Computed values

compound & symmetry & theory & remark & photon energy hν at the 1 per micron onset of direct absorption [eV] & calculated absorption threshold measured from the band-gap energy [eV] & photon energy hν at the 10 per micron onset of direct absorption [eV] & absorption coefficient at 589 nm from direct transitions [per μm] & photovoltaic efficiency limit of a 0.5 μm film from direct optical transitions [%] \\
\hline
Am3CmZr4O14 & R-3m, rhombohedral & r2SCAN shifted to the HSE06 gap & - & 3.20 & 0.09 & 3.27 & 0.00 & 2.7 \\
C15H17F2NO & P-1 & r2SCAN+rVV10 shifted to the HSE06 gap & - & 4.85 & 0.23 & 5.75 & 0.00 & 0.0 \\
CsF4KTl2 & P2/m, monoclinic & r2SCAN shifted to the HSE06 gap & - & 4.22 & 0.17 & 4.87 & 0.00 & 0.0 \\
C10H9FN2O4 & P-1, triclinic & r2SCAN+rVV10 shifted to the HSE06 gap & - & 3.41 & 0.07 & 3.48 & 0.00 & 1.7 \\
Cs2KEuF6 & P-1 & r2SCAN shifted to the HSE06 gap & - & 7.32 & 2.03 & 8.36 & 0.00 & 0.0 \\
C9H9N3O4 & P-1, triclinic & r2SCAN+rVV10 shifted to the HSE06 gap & - & 5.13 & 0.12 & 5.30 & 0.00 & 0.0 \\
MgMn2Si4O12 & C2 & r2SCAN+U shifted to the HSE06 gap & - & 3.36 & 0.37 & 4.66 & 0.00 & 1.6 \\
Cl8Co2TlY & R-3, rhombohedral & r2SCAN+U+rVV10 shifted to the HSE06 gap & - & 4.51 & 0.19 & 5.56 & 0.00 & 0.0 \\
C12H10Br2Te & I41 & r2SCAN+rVV10 shifted to the HSE06 gap & - & 3.74 & 0.16 & 3.74 & 0.00 & 0.4 \\
F5MnNa2 & P21/c, monoclinic & r2SCAN+U shifted to the HSE06 gap & - & 5.77 & 1.70 & 6.86 & 0.00 & 0.0 \\
C3H9N3O2 & P212121, orthorhombic & r2SCAN+rVV10 shifted to the HSE06 gap & - & 6.39 & 0.03 & 6.76 & 0.00 & 0.0 \\
HoI6Tl3 & C2, monoclinic & r2SCAN+rVV10 shifted to the HSE06 gap & 4f levels left out & 3.76 & 0.51 & 3.88 & 0.00 & 0.6 \\